DFT results

- C₂HgN₂O₂ (#12): r2SCAN+D3(BJ) cell volume (14 atoms) 205.3 Å³
- Ti₂Mn₂Ru (#166): SCAN+rVV10 (remark: doubtful) cell volume (hexagonal axes) 215.4 Å³, number of formula units Z 3, volume per atom 14.36 Å³
- Zr₂AlC MAX phase: rMS-RPBEl cell volume 140.0 Å³, number of formula units Z 2
- Cs₃SeO₄F (#140): SevenNet-0 (machine-learned potential) cell volume (Z = 4) 853.0 Å³
- tetragonal PdO (P42/mmc): DFT-PBEsol cell volume (4 atoms) 49.16 Å³
- Mg₃Te₂Se (#9): r2SCAN+rVV10 cell volume 737.3 Å³, number of formula units Z 4
- ReB₃ (#166): DFT (r2SCAN) cell volume (hexagonal axes) 218.4 Å³, number of formula units Z 6, volume per atom 9.100 Å³
- RbMnO2 (P-1): DFT (r2SCAN) cell volume 409.2 Å³, number of formula units Z 6
- Co₃NiGeSi₃ (#146): PET-OMat-S (machine-learned potential) cell volume (hexagonal axes) 272.8 Å³, number of formula units Z 3
- Sn₄Pb (#87): WC cell volume (10 atoms) 280.7 Å³
- YPt (#221): r2SCAN+rVV10 cell volume (2 atoms) 41.69 Å³, volume per atom 20.84 Å³
- Mg₅Te₄S (#4): r2SCAN+rVV10 cell volume (20 atoms) 616.8 Å³